First-principles data

Crystal; Space group; Theory; Calculated VBM–CBM gap [eV]
PPbS4Tl; Pnma; r2SCAN+rVV10; 2.25